First-principles data

When CaPbMg4S6O24 (P-3) is calculated with SevenNet-l3i5 (machine-learned potential), the conventional cell volume is 479.8 Å³ and the number of formula units Z is 1. When elpasolite Cs2NaYF6 (Fm-3m) is calculated with PBE, the unit cell volume (40 atoms) is 776.0 Å³. When BaSrV2O6 (P-6m2) is calculated with PET-OMat-S (machine-learned potential), the conventional cell volume (10 atoms) is 138.6 Å³ and the volume per atom is 13.86 Å³. When trigonal In4Se3S (P3m1) is calculated with SevenNet-0+D3(BJ) (machine-learned potential), the unit cell volume is 231.4 Å³, the number of formula units Z is 1 and the volume per atom is 28.92 Å³. We ran rev-vdW-DF2 on tetragonal Ni2PCl (P4mm) and found that its cell volume is 65.10 Å³ and its number of atoms in the cell is 4. We ran PET-MAD-S 1.6 (machine-learned potential) on tetragonal ZnLi2SiS4 (I-4) and found that its unit cell volume is 309.6 Å³ and its number of formula units Z is 2. When diamond cubic Si (Fd-3m) is calculated with modified Tersoff (force field), the unit cell volume is 160.0 Å³ and the number of atoms in the cell is 8. When orthorhombic PbSn5SiO8 (Imm2) is calculated with r2SCAN, the unit cell volume (Z = 2) is 560.4 Å³.